First-principles data

Zr2Ta3W (R-3m) by r²SCAN → unit cell volume (hexagonal axes) 355.7 Å³, number of formula units Z 3, volume per atom 19.76 Å³
mercury lead sulfide (HgPb4S5) (R-3m) by GGA-PBEsol → unit cell volume (hexagonal axes, 30 atoms) 736.2 Å³, volume per atom 24.54 Å³
CdIn4Se7 (C2/c) by r²SCAN → unit cell volume (48 atoms) 1484 Å³
Mn3GaN (P4/mmm) by MACE-MPA-0 (machine-learned potential) (remark: not the ground state) → unit cell volume (5 atoms) 55.02 Å³
NbCo8 intermetallic (I4/mmm) by SevenNet-0 (machine-learned potential) → unit cell volume (18 atoms) 205.7 Å³
molybdenum dibromide dioxide (MoO2Br2) (Cc) by r2SCAN+rVV10 → unit cell volume (20 atoms) 447.4 Å³, volume per atom 22.37 Å³
caesium sulfide (Cs2S) (Fm-3m) by PET-OMat-S (machine-learned potential) → unit cell volume (12 atoms) 557.7 Å³
Li4CuAsF3 (P6/mmm) by PET-OMat-S (machine-learned potential) → unit cell volume (9 atoms) 118.9 Å³
Si3Ge2Sn (P3m1) by SevenNet-0 (machine-learned potential) → unit cell volume 140.8 Å³, number of atoms in the cell 6, volume per atom 23.47 Å³
MgCd7Ga intermetallic (Fmm2) by HISS → unit cell volume 770.7 Å³, number of atoms in the cell 36
Pr2PdZnO6 (R-3) by MACE-MPA-0 (machine-learned potential) → unit cell volume (hexagonal axes, 30 atoms) 377.2 Å³
argutite (germania) by SCAN → unit cell volume 56.10 Å³, number of atoms in the cell 6
MgHf2ON2 (P4/nmm) by r²SCAN → unit cell volume 132.6 Å³, number of atoms in the cell 12
C18H15BrF3NO (P1) by rVV10 (remark: doubtful: the cell isn't fully relaxed) → unit cell volume (Z = 1) 397.8 Å³
La3O4(NO3) (Cmmm) by r²SCAN → unit cell volume 1461 Å³, number of formula units Z 8
AuAgZn2 intermetallic (Fm-3m) by rSCAN → unit cell volume (16 atoms) 248.8 Å³
nickel phosphide (Ni3P2) (C2/m) by r²SCAN → unit cell volume 116.9 Å³, number of atoms in the cell 10
BaSrCaWO6 (Cm) by HSE → unit cell volume (Z = 2) 286.8 Å³
cubic VFeSb by GGA-PBE → unit cell volume 194.1 Å³, number of formula units Z 4, volume per atom 16.18 Å³
Cu2In3Au2 intermetallic (C2/m) by r²SCAN → unit cell volume (Z = 2) 258.2 Å³, volume per atom 18.44 Å³
beryllium magnesium zinc sulfide (BeMgZn2S4) (P-42m) by GGA-PBEsol → unit cell volume (Z = 1) 148.8 Å³, volume per atom 18.60 Å³
Li2ZrTeO6 (R-3) by r²SCAN → unit cell volume (hexagonal axes, Z = 3) 324.9 Å³, volume per atom 10.83 Å³
cesium silver selenide (Cs3AgSe2) (R-3c) by r2SCAN+rVV10 → unit cell volume (hexagonal axes, 36 atoms) 1570 Å³
MgTiRhTl (F-43m) by r²SCAN → unit cell volume 271.8 Å³, number of formula units Z 4, volume per atom 16.99 Å³